Calculations on Al on Hf's site next to Ta on Hf's site in HfZrO4 (Pc) (an ordered alloy) with r²SCAN (remark: some electrons of Al_Hf–Ta_Hf(-4) may be the host's own; Al_Hf–Ta_Hf(-4) may not be converged; some electrons of Ta_Hf(-3) may be the host's own) yield a pair binding energy ((Al(Hf)–Ta(Hf))′′′′ formed from Al(Hf)′ + Ta(Hf)′′′, positive means attraction) of -0.20 eV.